Computed values

At the r²SCAN+rVV10 level, Ba₂CaBi₂ (Ibam) shows a stiffness coefficient c44 of 11.3 GPa, a stiffness coefficient c55 of 15.6 GPa and a stiffness coefficient c66 of 9.5 GPa.